* KMo3Te3 (space group P63/m): r2SCAN+DMFT at 600 K with a fixed double counting, paramagnetic Eg (DMFT, paramagnetic) 0.0 eV, effective mass enhancement from dynamical mean-field theory 1.09, γ_DMFT per f.u. 2.2 mJ/(mol K²), DMFT local moment μ_loc (instantaneous) 1.704 Bohr magnetons, DMFT local moment m_loc on long timescales 0.04 Bohr magnetons
* ZnIrRhTi (space group F-43m): r²SCAN interband imaginary permittivity ε″ at 0.5 eV 52, interband imaginary permittivity ε″ at 0.75 eV 47, interband imaginary permittivity ε″ at 1 eV 42, interband imaginary permittivity ε″ at 1.25 eV 38, interband imaginary permittivity ε″ at 1.5 eV 36, interband imaginary permittivity ε″ at 2 eV 21